Computed values

1. potassium peroxodicarbonate (R3̄c): PBEsol cell volume (hexagonal axes) 527.8 Å³, number of atoms in the cell 30
2. Mg₂Th₃Si₃ (P6₃/mcm): r2SCAN unit-cell volume 389.3 Å³, number of formula units Z 2
3. Ga₃NiCo₂ (P4/mmm): MACE-MPA-0 (machine-learned potential) (remark: doubtful: it relaxed to a cell whose proportions differ from the given one's by over 8%) unit-cell volume (Z = 1) 72.72 Å³
4. B2 MnPd: PBE (remark: not the ground state) unit-cell volume 30.45 Å³, number of formula units Z 1
5. ordered Sn₀.₃Ge₀.₃Si₀.₄ (Imm2): PBE unit cell volume 514.6 Å³, number of atoms in the cell 20
6. NiCoGeSi (P2₁/m): MACE-MPA-0 (machine-learned potential) unit-cell volume 101.4 Å³, number of formula units Z 2
7. CsNpI6 (R-3m): r²SCAN+rVV10 conventional cell volume (hexagonal axes, 24 atoms) 1104 Å³, volume per atom 45.99 Å³
8. MgMoMn2B4 (Pmmm): OFR2 volume of the unit cell (Z = 1) 76.26 Å³, volume per atom 9.533 Å³
9. La₄Sr₃O₉ (Cc): HSE06 unit cell volume (64 atoms) 1041 Å³, volume per atom 16.26 Å³
10. PaAgKAsSe₂ (Cmcm): r2SCAN unit cell volume 658.8 Å³, number of atoms in the cell 24
11. AlZnCuCa (R3m): PBEsol unit cell volume (hexagonal axes, 12 atoms) 234.9 Å³
12. tungsten hemiboride (I4/m): PBEsol cell volume V (12 atoms) 145.7 Å³
13. NaC2N2Br (C2/m): PBEsol unit-cell volume 219.5 Å³, number of formula units Z 2
14. RhZrMg (Pnma): r2SCAN volume of the unit cell (12 atoms) 217.9 Å³
15. Zn₂HgTe₃ (Cc): PET-OMat-S (machine-learned potential) unit-cell volume 762.4 Å³, number of formula units Z 4
16. PbSn₂Si (P6̄m2): SevenNet-l3i5 (machine-learned potential) (remark: doubtful: it relaxed to a cell whose proportions differ from the given one's by over 8%) unit cell volume 269.9 Å³, number of formula units Z 2
17. LaAu3Al2 (P6/mmm): MS-PBEl unit cell volume 118.8 Å³, number of formula units Z 1
18. AuYGe (P6₃mc): PBE0 unit cell volume 124.6 Å³, number of formula units Z 2
19. Mo3NiSi4 (R3): r2SCAN conventional cell volume (hexagonal axes, 24 atoms) 327.4 Å³
20. Ag3Cu4Al5 (Cmm2): SevenNet-0 (machine-learned potential) volume of the conventional unit cell (Z = 2) 368.4 Å³, volume per atom 15.35 Å³
21. barium iron tantalate (Fm3̄m): PET-OMat-S (machine-learned potential) unit-cell volume (Z = 4) 551.4 Å³, volume per atom 13.79 Å³
22. Ag4TeS5 (P-1): r²SCAN+rVV10 unit cell volume 436.0 Å³, number of formula units Z 2, volume per atom 21.80 Å³
23. ordered Cs₀.₄Li₀.₆I (C2/m): PBEsol volume of the conventional unit cell 745.8 Å³, number of atoms in the cell 20, volume per atom 37.29 Å³
24. AuCu₄LaBa₂ (R3̄m): r2SCAN unit cell volume (hexagonal axes) 620.4 Å³, number of formula units Z 3